Computed values

At the r²SCAN+rVV10 level, TlReBr6 in C2/c shows a site moments (Re) of 1.43 μB.

According to r²SCAN+U, Li4CoMnO6 in C2 has a calculated band gap of 1.8 eV.

According to DFT (r2SCAN), ZrCr3Ge2 in P63/mmc has a net magnetic moment of 0.3 μB per atom.

At the optB88-vdW level, ordered In0.5Ga0.5Se0.5Te0.5 in P3m1 (-1.5% isotropic strain within the (0001) plane) shows a calculated band gap of 0.2 eV.

According to r²SCAN shifted to the HSE06 gap, CsHB2P2O9 in P21/c has an onset of direct absorption at 1 per μm of 8.87 eV, a calculated onset above band gap of 0.96 eV, an onset of direct absorption at 10 per μm of 9.74 eV, a direct absorption at 589 nm of 0.00 per μm and an efficiency of an ideal solar cell 0.5 μm thick by direct absorption of 0.0 %.

According to r²SCAN with HSE06 band edges, Cd on Ag's site in AgCd2GaS4 in Pmn21 (remark: further charges may be stable) has a transition level above valence band (+1/0) of 2.19 eV and a transition level below conduction band (+1/0) of 0.03 eV.

According to HSE06+D3, Hg2SO4 (mercury(I) sulfate) in P2/c has a calculated band gap of 3.4 eV.

According to r²SCAN+rVV10 shifted to the HSE06 gap, C10H6N2O4 in P-1 has a refractive index at 589 nm (at 27° from a) of 1.54, a refractive index at 589 nm (at 33° from b) of 2.26 and a refractive index at 589 nm (at 57° from c) of 2.52.

At the r²SCAN with HSE06 band edges level, Li_Sr in SrZrF6 (strontium hexafluorozirconate) in Cmme (in the growth limit that most favours this defect) shows a formation energy with Fermi level at valence band top (charge +1) of 1.77 eV, a formation energy with Fermi level at valence band top (charge 0) of 2.56 eV and a formation energy with Fermi level at valence band top (charge -1) of 3.54 eV.

Experimentally, unstrained Pd2Si (Fe2P type, P-62m) has a = 6.528, c = 3.437 Å. Experimentally, unstrained Pd2Si (hexagonal, large cell, P-62m) has a density of 9.46 g/cm³. According to DFT (r2SCAN), Pd2Si in P-62m (-1% biaxial strain in the (11-20) plane) has a lattice constant a of 6.446 Å, a lattice constant c of 3.466 Å, a density of 9.505 g/cm³, a mean distance to the nearest neighbour of 2.458 Å, a shortest distance from Pd to its first shell of neighbours of 2.405 Å and a longest distance from Pd to its first shell of neighbours of 2.849 Å.

According to DFT-PBEsol, Hf2Nb2Ge3 in R-3m has a density of states within about 0.2 eV of the Fermi level of 0.371 states/eV per atom.

In experiments on Mg2SiO4 (forsterite, Pnma), the band gap is 7.8 eV. According to hybrid DFT (HSE06), Mg2SiO4 (magnesium orthosilicate) in Pmma has a calculated band gap of 5.5 eV.

At the SCAN+rVV10 level, a (101)-oriented surface of RbCaF3 (rubidium calcium fluoride) in P4/mbm (14.5 Å thick layer) shows a surface ionization energy of 7.8 eV.

According to r²SCAN with HSE06 band edges, S_P in skutterudite cobalt triphosphide (in the growth limit that most favours this defect) (remark: further charges may be stable) has a formation energy with Fermi level at valence band top (charge +1) of 1.00 eV and a formation energy with Fermi level at valence band top (charge -1) of 1.05 eV.

At the DFT (LDA) level, Ba2Zn2PSbO in Cm (on the lattice of Ba2Zn2PAsO) (remark: doubtful: the gap is so narrow that the bands may be inverted) shows a hole mass (harmonic mean over directions) of 0.204 m_e.

At the r²SCAN+U shifted to the HSE06 gap level, alpha1-chromium(II) diphosphate shows an onset of direct absorption at 1 per μm of 4.22 eV, a calculated onset above band gap of 0.04 eV, an onset of direct absorption at 10 per μm of 7.44 eV, a direct absorption at 589 nm of 0.00 per μm and an efficiency of an ideal solar cell 0.5 μm thick by direct absorption of 0.0 %.